Crystal & Symmetry & Functional & Result \\
\hline
rhombohedral NiRu & R-3m, rhombohedral & GGA-PBE & cell volume V (hexagonal axes) 74.91 Å³; number of formula units Z 3; volume per atom 12.48 Å³ \\
rhombohedral Fe2NiMg3O8 & R-3m, rhombohedral & r²SCAN+U & unit cell volume (hexagonal axes) 426.7 Å³; number of formula units Z 3 \\
Nb8AlGaGe2 & P422 & GGA-PBEsol & cell volume V 200.6 Å³; number of atoms in the cell 12 \\
trigonal TiSi2C3 & P3m1, trigonal & r²SCAN & conventional cell volume 67.46 Å³; number of formula units Z 1 \\
Zn5Se2Te3 & I-4m2 & DFT-LDA & cell volume (20 atoms) 510.2 Å³ \\
3R-calcium disilicide & R-3m, rhombohedral & revPBE & volume of the unit cell (hexagonal axes, 9 atoms) 206.5 Å³ \\
rhombohedral FeCaSb2O6 & R3, rhombohedral & r²SCAN & unit cell volume (hexagonal axes, 30 atoms) 413.5 Å³ \\
rhombohedral AlInO3 & R3m, rhombohedral & GGA-PBE & conventional cell volume (hexagonal axes) 168.7 Å³; number of formula units Z 3 \\